r²SCAN+rVV10 run on BiPd3 (Pm-3m) finished: net magnetic moment = 0.00 μB per formula unit
r²SCAN run on InPtRhMn (F-43m) (remark: another spin order may be lower) finished: net magnetic moment = 5.01 μB per formula unit
r²SCAN run on LaZrSbO6 (P312) finished: net magnetic moment = 0.00 μB per formula unit
r²SCAN run on Al2FeGe (Amm2) finished: net magnetic moment = 0.00 μB per formula unit
r²SCAN run on CdHSCl (Pmn21) finished: net magnetic moment = 0.00 μB per formula unit
r²SCAN run on Ba2EuCu3O7 (Pmmm) finished: net magnetic moment = 0.00 μB per formula unit
r²SCAN run on SnHg3Mg4 (P4/mmm) finished: net magnetic moment = 0.00 μB per formula unit
GGA-PBEsol run on InCo2Fe2 (R-3m) finished: net magnetic moment = 7.95 μB per formula unit
r²SCAN run on Zr3HfC4 (Pm-3m) finished: net magnetic moment = 0.00 μB per formula unit
r²SCAN run on Pb3MnS2Te2 (R-3m) (remark: another spin order may be lower) finished: net magnetic moment = 5.00 μB per formula unit
r²SCANh run on BeRb2H4 (Pnma) finished: net magnetic moment = 0.00 μB per formula unit
HSE run on Hf10Li11O12N9 (Immm) finished: net magnetic moment = 0.00 μB per formula unit
r²SCAN run on Ag6Rh (I4/mmm) (remark: another spin order may be lower) finished: net magnetic moment = 0.76 μB per formula unit
r²SCAN run on Ba3TiO4(O2) (P4/mmm) finished: net magnetic moment = 0.00 μB per formula unit
r²SCAN run on β-Ir2PrSi2 (remark: 4f moments left out) finished: net magnetic moment = 0.00 μB per formula unit
MS2 run on GaCoFe2 (F-43m) finished: net magnetic moment = 5.76 μB per formula unit